MoGe [P6/mmm], (101̄0) facet, 15.6 Å film / revPBE / electronic density of states near the Fermi level (within about 0.2 eV) 0.625 states/eV per atom
LuAuGe [P6₃mc] / r²SCAN (remark: doubtful) / electronic density of states near the Fermi level (within about 0.2 eV) 0.106 states/eV per atom
YN [Fm3̄m], on the lattice of ScN / RPBE (remark: doubtful) / electronic density of states near the Fermi level (within about 0.2 eV) 0.042 states/eV per atom
HfTaC2 [P4/mmm] / DFT-LDA / electronic density of states near the Fermi level (within about 0.2 eV) 0.267 states/eV per atom / ⟨v_F⟩ 7.893 10⁵ m/s